DFT results

With PBEsol, we obtain for Cs2TeBrF6 (Fm-3m) a volume of the conventional unit cell of 980.7 Å³ and a number of formula units Z of 4.
With LDA, we obtain for alpha-Ti (P63/mmc) a unit cell volume (2 atoms) of 32.36 Å³ and a volume per atom of 16.18 Å³.
Calculations on KH3 (Cmcm) with PBE yield a unit cell volume (Z = 4) of 235.2 Å³ and a volume per atom of 14.70 Å³.
With PBE+D3(BJ), we obtain for Bi7AsS4 (P3m1) a conventional cell volume (12 atoms) of 328.1 Å³.
With r2SCAN+D3(BJ), we obtain for Nb3TeI7 (P3m1) a unit-cell volume (11 atoms) of 353.6 Å³.
With r2SCAN+rVV10, we obtain for La3GaSe2 (Immm) a unit cell volume of 350.0 Å³ and a number of formula units Z of 2.
With r2SCAN, we obtain for FrH5I2O6F4 (P21/c) a cell volume V of 508.7 Å³, a number of formula units Z of 2 and a volume per atom of 14.13 Å³.
With r2SCAN+D3(BJ), we obtain for C2H6Te6 (P21/c) a unit cell volume (Z = 2) of 601.0 Å³.
With r2SCAN, we obtain for YbPuO4 (R-3m) a volume of the unit cell (hexagonal axes, 18 atoms) of 221.4 Å³ and a volume per atom of 12.30 Å³.
With MACE-MPA-0 (machine-learned potential), we obtain for Pd2GaSb (Pmn21) a cell volume of 146.0 Å³ and a number of formula units Z of 2.
With PBE+U, we obtain for CrMn2AsO7 (Cm) a unit-cell volume (22 atoms) of 279.0 Å³.
Calculations on Ca2NdRuO6 (Pc) with r2SCAN+rVV10 yield a cell volume of 257.6 Å³ and a number of formula units Z of 2.